hybrid DFT (HSE06) predicts that CaAgAsO₄ [Cmcm, orthorhombic] has a volume of the conventional unit cell (28 atoms) of 392.7 Å³.
DFT-PBEsol gives MgS [P4₂/mnm, tetragonal] a volume of the conventional unit cell (8 atoms) of 188.0 Å³.
DFT (r2SCAN) gives Ta₆AlC₄ [Cmcm, orthorhombic] a volume of the conventional unit cell (Z = 4) of 562.3 Å³.
DFT (r2SCAN) predicts that Ca₂Ag₃Zn₅ [P4̄m2, tetragonal] has a volume of the conventional unit cell of 196.8 Å³ and a number of atoms in the cell of 10.